{"formula": "Co4Mn2SiAs", "sg": "I4_1/amd, #141", "xc": "r2SCAN meta-GGA", "largest atomic moment [μB]": 3.26, "magnetisation [T]": 1.42, "size of the spin polarisation at Fermi level [%]": 100, "lead of parallel spins over the best other order [meV per magnetic atom]": 313}
{"formula": "GaKO2", "sg": "P6_3/mmc, #194", "case": "fixed KScO2 cell", "xc": "r2SCAN meta-GGA", "lowest optical phonon at the zone centre (negative if imaginary) [cm⁻¹]": 53.20, "mean electronic relative permittivity": 3.648, "long-wavelength refractive index (mean over directions)": 1.910, "birefringence (extraordinary less ordinary index)": -0.179}
{"formula": "NiZn2TeO6", "sg": "C2/c, #15", "xc": "HSE06 hybrid DFT", "calculated least direct gap [eV]": 2.30, "calculated band gap with spin-orbit coupling [eV]": 2.23}
{"formula": "PtCuZn3Sn2", "sg": "P63/mmc", "xc": "r2SCAN meta-GGA", "permittivity at 633 nm (ε1)": -13, "permittivity at 633 nm (ε2)": 31}
{"formula": "Pm-3m VRh3(100) on F-43m SiGe(110), fit 2", "xc": "r²SCAN+rVV10", "remark": "this method failed a lab check: work of separation", "work of separation [J/m²]": 4.31}
{"formula": "GaSc4SiN2", "sg": "P-6m2, #187", "xc": "r2SCAN meta-GGA", "field gradient Vzz (Ga) [×10²¹ V/m²]": -18.7, "field gradient's asymmetry (Ga)": 0.00, "quadrupole coupling size (Ga) [MHz]": 77.2, "highest NQR line (Ga) [MHz]": 38.6, "field gradient Vzz (Si) [×10²¹ V/m²]": -9.34, "field gradient's asymmetry (Si)": 0.00}
{"formula": "NiMoWB2", "sg": "Imm2, #44", "xc": "r2SCAN meta-GGA", "plasma frequency [eV]": 3.25, "rms Fermi velocity [×10⁵ m/s]": 3.58, "resistivity times mean free path [×10⁻¹⁶ Ω m²]": 18.4, "lowest plasma frequency [eV]": 3.15, "highest plasma frequency [eV]": 3.38, "resistivity times mean free path along best axis [×10⁻¹⁶ Ω m²]": 17.4}
{"formula": "Y2GeTe", "sg": "R-3m", "xc": "r²SCAN+rVV10", "volume [Å³/atom]": 27}
{"formula": "Ni2In3 on InP(001)", "xc": "r2SCAN meta-GGA", "interface energy [J/m²]": 0.82}
{"formula": "α-cristobalite AlPO4", "xc": "r2SCAN meta-GGA", "field gradient Vzz (Al) [×10²¹ V/m²]": -0.33, "field gradient's asymmetry (Al)": 0.77, "quadrupole coupling size (Al) [MHz]": 1.19, "highest NQR line (Al) [MHz]": 0.326, "field gradient Vzz (P) [×10²¹ V/m²]": 0.48, "field gradient's asymmetry (P)": 0.65}
{"formula": "Ca2SnO4", "sg": "Pbam", "case": "wavelength: 193, thickness: 2000, diameter: 50, bias: 3, gap: HSE06, bands: semilocal, shift: 1.24", "xc": "a photodiode's simulation (drift-diffusion from r²SCAN and HSE06, with an input set by hand)", "remark": "with an input set by hand", "photodiode bandwidth [GHz]": 6.89, "quantum efficiency at 193 nm [%]": 100, "bandwidth-efficiency product [GHz]": 6.89, "saturation current density [A/cm²]": 689.3}
{"formula": "In4GeS4", "sg": "Pa-3, #205", "case": "holes", "xc": "r²SCAN+SOC", "Seebeck coefficient at 600 K (doping 1e+18 per cm³) [μV/K]": 656, "Seebeck coefficient at 600 K (doping 1e+19 per cm³) [μV/K]": 458, "Seebeck coefficient at 600 K (doping 1e+20 per cm³) [μV/K]": 263, "Seebeck coefficient at 600 K (doping 1e+21 per cm³) [μV/K]": 86}
{"formula": "β-NiC2O4", "case": "600 K", "xc": "r²SCAN+U", "frequency below which heat is carried in 100 nm grains (50%) [cm-1]": 98, "frequency below which heat is carried in 100 nm grains (90%) [cm-1]": 231}
{"formula": "ZnGa2Te2S2", "sg": "P1", "xc": "r²SCAN+SOC", "undoped Seebeck coefficient (900 K) [μV/K]": -523}
{"formula": "Re3AlO12", "sg": "Ia-3, #206", "case": "(100)-oriented surface", "xc": "r2SCAN meta-GGA", "surface energy [J/m2]": 1.2}
{"formula": "Sc2Co3Ga4", "sg": "Fmmm", "xc": "r2SCAN meta-GGA", "net magnetic moment [μB/atom]": 0.0}